Calculated properties

DFT-r2SCAN predicts that SrMgNiH4 in P213 has an average on-site force constant of Sr of 70 N/m, an average on-site force constant of Mg of 101 N/m, an average on-site force constant of Ni of 219 N/m and an average on-site force constant of H of 66 N/m.
r2SCAN+rVV10 predicts that Sr2N in P-3m1 has a principal component of the electric field gradient at the strontium site of -0.32 ×10²¹ V/m², a η_Q(Sr) of 0.00, a magnitude of e²qQ/h at the Sr site of 2.33 MHz, a highest Sr NQR frequency of 0.389 MHz, a principal component of the electric field gradient at the nitrogen site of 0.78 ×10²¹ V/m² and a η_Q(N) of 0.00.